DFT results

Cu₃Zn₂Ga (Pmma) by r2SCAN meta-GGA -> formation energy -0.10 eV per atom
Cs₃SmHo₂S₆ (C2/m) by r2SCAN+rVV10 -> formation energy -2.17 eV per atom
SrAl₂S₄ (strontium thioaluminate) (Fddd) by r2SCANh -> formation energy -1.74 eV per atom
Hf₃Mn₄P₄ (Immm) by r2SCAN meta-GGA -> formation energy -0.91 eV per atom